First-principles data

La3Pd2ZnIn3 [P-62m] was studied in r2SCAN, where its second-order elastic constant C11 equals 109 GPa, its second-order elastic constant C12 equals 46.1 GPa, its second-order elastic constant C13 equals 60.2 GPa, its second-order elastic constant C33 equals 115 GPa and its second-order elastic constant C44 equals 42.6 GPa.